We ran DFT-HSE06 on Cs4FeO3 (P-1) and found that its optical permittivity ε_opt is 3.47, its real part of the refractive index is 1.86, its linear birefringence is 0.032, its optical reflectivity at photon energies below E_g is 0.091 and its electronic part of the polarisability (α_el) is 22.3 Å³ per formula unit.